First-principles data

compound & symmetry & theory & result \\
\hline
MgGeTe$_2$ & R$\bar{3}$m, no. 166 & r2SCAN+rVV10 & cell volume (hexagonal axes, 12 atoms) 317.5 Å³ \\
Hf$_3$Ir$_2$Zn$_3$ & P$\bar{6}$2m, no. 189 & r2SCAN & cell volume (8 atoms) 142.3 Å³ \\
LiTlZr2S4 & R-3m & r2SCAN & cell volume (hexagonal axes) 503.5 Å³; number of formula units Z 3 \\
ZnTeSe$_2$ & C2/m, no. 12 & r2SCAN+D3(BJ) & cell volume (Z = 2) 187.2 Å³ \\